r²SCAN predicts that Sr3In2Sn4 in C2/m has an ωp of 2.81 eV, a root-mean-square Fermi velocity of 5.11 ×10⁵ m/s, an interconnect figure of merit ρλ of 32.8 ×10⁻¹⁶ Ω m², a lowest plasma frequency ωp of 1.96 eV, a largest principal plasma frequency of 3.66 eV and a ρ0λ along the best axis of 18.9 ×10⁻¹⁶ Ω m².
r²SCAN gives Ca11Mg9Zn4 in Cmmm an ωp of 3.75 eV, a root-mean-square Fermi velocity of 4.33 ×10⁵ m/s, an interconnect figure of merit ρλ of 17.4 ×10⁻¹⁶ Ω m², a lowest plasma frequency ωp of 3.30 eV, a largest principal plasma frequency of 4.17 eV and a ρ0λ along the best axis of 13.6 ×10⁻¹⁶ Ω m².
r²SCAN predicts that MgAu₇ in Fm3̄m has an ωp of 7.94 eV, a root-mean-square Fermi velocity of 12.2 ×10⁵ m/s and an interconnect figure of merit ρλ of 9.87 ×10⁻¹⁶ Ω m².
r²SCAN gives MgNiZn2 in I4/mmm an ωp of 6.13 eV, a root-mean-square Fermi velocity of 8.89 ×10⁵ m/s, an interconnect figure of merit ρλ of 12.0 ×10⁻¹⁶ Ω m², a lowest plasma frequency ωp of 4.54 eV, a largest principal plasma frequency of 6.79 eV and a ρ0λ along the best axis of 10.4 ×10⁻¹⁶ Ω m².
r²SCAN gives TiVGe in I4/mmm an ωp of 3.34 eV, a root-mean-square Fermi velocity of 3.82 ×10⁵ m/s, an interconnect figure of merit ρλ of 17.5 ×10⁻¹⁶ Ω m², a lowest plasma frequency ωp of 2.52 eV, a largest principal plasma frequency of 3.68 eV and a ρ0λ along the best axis of 14.8 ×10⁻¹⁶ Ω m².
r²SCAN predicts that Zr₄GeP₂ in Cmcm has an ωp of 2.21 eV, a root-mean-square Fermi velocity of 3.45 ×10⁵ m/s, an interconnect figure of merit ρλ of 36.5 ×10⁻¹⁶ Ω m², a lowest plasma frequency ωp of 1.82 eV, a largest principal plasma frequency of 2.56 eV and a ρ0λ along the best axis of 27.1 ×10⁻¹⁶ Ω m².
r²SCAN gives Sc₂RhAg in Fm3̄m an ωp of 5.39 eV, a root-mean-square Fermi velocity of 5.64 ×10⁵ m/s and an interconnect figure of merit ρλ of 9.79 ×10⁻¹⁶ Ω m².
r²SCAN gives Pd3InAl2 in P4/mmm an ωp of 7.01 eV, a root-mean-square Fermi velocity of 10.7 ×10⁵ m/s, an interconnect figure of merit ρλ of 10.9 ×10⁻¹⁶ Ω m², a lowest plasma frequency ωp of 5.53 eV, a largest principal plasma frequency of 7.64 eV and a ρ0λ along the best axis of 9.07 ×10⁻¹⁶ Ω m².
r²SCAN predicts that Ba₂Ni₅Si₄ in C2/m has an ωp of 3.01 eV, a root-mean-square Fermi velocity of 3.77 ×10⁵ m/s, an interconnect figure of merit ρλ of 22.3 ×10⁻¹⁶ Ω m², a lowest plasma frequency ωp of 1.89 eV, a largest principal plasma frequency of 4.31 eV and a ρ0λ along the best axis of 12.3 ×10⁻¹⁶ Ω m².
r²SCAN gives La₆RhIr₂N in R3 an ωp of 0.92 eV, a root-mean-square Fermi velocity of 1.94 ×10⁵ m/s, an interconnect figure of merit ρλ of 123 ×10⁻¹⁶ Ω m², a lowest plasma frequency ωp of 0.81 eV, a largest principal plasma frequency of 0.97 eV and a ρ0λ along the best axis of 115 ×10⁻¹⁶ Ω m².
r²SCAN gives Y₂NS in P6₃/mmc an ωp of 3.90 eV, a root-mean-square Fermi velocity of 5.25 ×10⁵ m/s, an interconnect figure of merit ρλ of 17.7 ×10⁻¹⁶ Ω m², a lowest plasma frequency ωp of 2.09 eV, a largest principal plasma frequency of 4.55 eV and a ρ0λ along the best axis of 13.1 ×10⁻¹⁶ Ω m².
r²SCAN gives Y2AgZn2 in C2/m an ωp of 2.79 eV, a root-mean-square Fermi velocity of 3.32 ×10⁵ m/s, an interconnect figure of merit ρλ of 22.8 ×10⁻¹⁶ Ω m², a lowest plasma frequency ωp of 2.26 eV, a largest principal plasma frequency of 3.18 eV and a ρ0λ along the best axis of 18.0 ×10⁻¹⁶ Ω m².
r²SCAN predicts that Sc₄AsS₄ in I4/m has an ωp of 2.89 eV, a root-mean-square Fermi velocity of 4.87 ×10⁵ m/s, an interconnect figure of merit ρλ of 29.1 ×10⁻¹⁶ Ω m², a lowest plasma frequency ωp of 2.74 eV, a largest principal plasma frequency of 3.19 eV and a ρ0λ along the best axis of 25.1 ×10⁻¹⁶ Ω m².
r²SCAN predicts that RuZnGe₄ in I4/mcm has an ωp of 2.81 eV, a root-mean-square Fermi velocity of 6.61 ×10⁵ m/s, an interconnect figure of merit ρλ of 45.4 ×10⁻¹⁶ Ω m², a lowest plasma frequency ωp of 1.68 eV, a largest principal plasma frequency of 4.25 eV and a ρ0λ along the best axis of 21.5 ×10⁻¹⁶ Ω m².
r²SCAN gives Ti₃Pt₃Al₂ in P6₃/mcm an ωp of 2.72 eV, a root-mean-square Fermi velocity of 3.10 ×10⁵ m/s, an interconnect figure of merit ρλ of 24.0 ×10⁻¹⁶ Ω m², a lowest plasma frequency ωp of 2.67 eV, a largest principal plasma frequency of 2.81 eV and a ρ0λ along the best axis of 16.0 ×10⁻¹⁶ Ω m².
r²SCAN gives CaIn₅ in Immm an ωp of 6.37 eV, a root-mean-square Fermi velocity of 9.87 ×10⁵ m/s, an interconnect figure of merit ρλ of 12.4 ×10⁻¹⁶ Ω m², a lowest plasma frequency ωp of 6.08 eV, a largest principal plasma frequency of 6.60 eV and a ρ0λ along the best axis of 12.0 ×10⁻¹⁶ Ω m².